| Compound | Space group | Functional | Surface energy [J/m²] |
|---|---|---|---|
| Pd3RhSe4 (10-1) | P2/m | r2SCAN | 0.57 |